Compound, Space group, Functional, Result
GePbSi, C2/m, r2SCAN+rVV10, formation enthalpy 0.2 eV atom⁻¹
LaSe2 (lanthanum diselenide), P2_1/c, r2SCAN+rVV10, "La rms displacement from equilibrium along a, ⟨u_a²⟩^(1/2), at 298 K 0.091 Å; b-axis RMS displacement of La at 298 K 0.084 Å; √⟨u_c²⟩ of La at 298 K 0.085 Å; Se rms displacement from equilibrium along a, ⟨u_a²⟩^(1/2), at 298 K 0.089 Å; b-axis RMS displacement of Se at 298 K 0.098 Å; √⟨u_c²⟩ of Se at 298 K 0.094 Å"
In3RuSc2, P6_3/mmc, r2SCAN, Vzz(Sc) 1.04 ×10²¹ V/m²; electric field gradient asymmetry η at the scandium nucleus 0.00; magnitude of CQ(Sc) 5.51 MHz; highest nuclear quadrupole resonance frequency of scandium 1.18 MHz; Vzz(Ru) -1.71 ×10²¹ V/m²; electric field gradient asymmetry η at the ruthenium nucleus 0.00
GaIr3W2, P4/mmm, r2SCAN, D(EF) 0.31 per eV per atom